Simulation summary

barium neptunium oxide (Ba2Np2O7) (Imma); r²SCAN shifted to the HSE06 gap; long-wavelength limit of the optical refractive index n∞: 2.06; ion-clamped dielectric constant: 4.23; refractive index at 589 nm: 2.14; long-wavelength birefringence: 0.023; optical birefringence at 589 nm: 0.041; direct-transition absorption onset at α = 1 × 10⁴ cm⁻¹: 2.77 eV
cesium potassium silver antimonide (Cs3KAg2Sb2) (Pm); r²SCAN+rVV10 shifted to the HSE06 gap; long-wavelength limit of the optical refractive index n∞: 2.61; ion-clamped dielectric constant: 6.81; refractive index at 589 nm: 3.30; long-wavelength birefringence: 0.364; optical birefringence at 589 nm: 0.786; direct-transition absorption onset at α = 1 × 10⁴ cm⁻¹: 1.87 eV
InSbS (Cm); r²SCAN+rVV10 shifted to the HSE06 gap; long-wavelength limit of the optical refractive index n∞: 3.22; ion-clamped dielectric constant: 10.4; refractive index at 589 nm: 3.97; long-wavelength birefringence: 0.282; optical birefringence at 589 nm: 0.629; direct-transition absorption onset at α = 1 × 10⁴ cm⁻¹: 1.65 eV
cesium potassium gold oxide (Cs2K2Au2O) (C2/m); r²SCAN shifted to the HSE06 gap; long-wavelength limit of the optical refractive index n∞: 2.07; ion-clamped dielectric constant: 4.29; refractive index at 589 nm: 2.41; long-wavelength birefringence: 0.100; optical birefringence at 589 nm: 0.207; direct-transition absorption onset at α = 1 × 10⁴ cm⁻¹: 2.16 eV